Calculated properties

Crystal	Symmetry	Case	Theory	Remark	Result
VHgO3	No. 2	T = 300 K	r2SCAN+rVV10	-	50% thermal conductivity accumulation frequency 83 1/cm; 90% thermal conductivity accumulation frequency 494 1/cm
AgZnPO4	P21/c	(10-2) surface	r2SCAN	-	surface IP 6.39 eV
4H-type SiC(11−20) covered by AgMg(110)	-	-	r2SCAN+rVV10	-	equilibrium interface separation deq 2.02 angstrom
TlC3H2S	No. 2	-	r2SCAN	-	convex hull distance ΔE_hull 143 meV atom⁻¹; crystal binding energy relative to isolated atoms 4.70 eV/atom; volumetric mass density 4.39 g/cm^3; heat of formation with spin-orbit effects included -0.026 eV/atom
Rb3Pm(BO3)2	P-3m1	-	r2SCAN shifted to the HSE06 gap	-	index of refraction at 589 nm for light polarized perpendicular to the c-axis 1.68; refractive index for 589 nm light polarised parallel to the c-axis 1.64
C16H16CdN6O8	No. 2	-	r2SCAN+rVV10	without LO-TO splitting	ω_max(Γ) 3197 1/cm
(010) SnAuSbTe3 surface	No. 11	d_slab = 6.4 Å	HISS	doubtful: it includes the strain energy of another functional's geometry	surface energy σ 0.15 J/m^2
FeSbSe	P21/c	-	r2SCAN	-	average Bader volume per Fe atom 11.5 Å3; average Bader volume per Sb atom 22.0 Å3; average Bader volume per Se atom 20.5 Å3
NbFeBC	P4/nmm	-	MACE-MPA-0 (machine-learned potential)	-	stiffness matrix element C44 71.93 GPa; VRH Poisson's ratio 0.305; longitudinal acoustic velocity (polycrystalline average) 6.610 km/s; vt (polycrystal) 3.499 km/s; Debye temperature ΘD from the average sound velocity 538.5 K
Ru3NbTa4	No. 123	-	r2SCAN	-	Ta 5d orbital occupancy per atom 3.8; occupied Ta 5d band center relative to the Fermi level -3.26 eV; Nb 4d orbital occupancy per atom 4.6; occupied Nb 4d band center relative to the Fermi level -2.40 eV; Ru 4d orbital occupancy per atom 7.3; occupied Ru 4d band center relative to the Fermi level -3.59 eV
NpBaK2O5	No. 71	-	r2SCAN	has imaginary modes; without LO-TO splitting	ω_max(Γ) 674 1/cm
DySnGe	Cmcm	-	r2SCAN	-	maximum phonon wavenumber 202 1/cm; average phonon frequency 118 1/cm; Debye temperature ΘD based on the mean phonon frequency ⟨ω⟩ 225 K; largest phonon DOS gap 0 1/cm; ZPE 21.9 meV atom⁻¹; constant-volume specific heat capacity at 298 K 0.205 J g⁻¹ K⁻¹
SrAuAgO2	No. 15	-	WC	-	theoretical bandgap 1.49 eV
Cs3B6H12Se4Br	No. 186	vacancy on the Br sublattice, reservoirs: phases into which the host would decompose	r2SCAN with HSE06 band edges	-	defect formation energy of the +1 charge state for EF at the valence band edge -1.09 eV; defect formation energy of the 0 charge state for EF at the valence band edge 3.09 eV; defect formation energy of the -1 charge state for EF at the valence band edge 8.85 eV
SnAuYTe3	No. 63	-	r2SCAN+rVV10	-	small-sphere absorption in water over the 400–700 nm range 7.9 μm²/μm³; small-sphere absorption in water over the 700–1350 nm range 1.3 μm²/μm³
PtCuF6	No. 148	uniaxially strained by -2% along [0001]	r2SCAN	-	softest optical mode frequency at q = 0 (negative if unstable) -1120 1/cm